Simulation summary

Compound & Functional & Remark & Ions' part of the Pockels coefficient (r41) [pm/V] \\
\hline
Li4Be3(PO4)3Cl sodalite & DFT (r2SCAN) & signs depend on the cell's orientation & -0.01 \\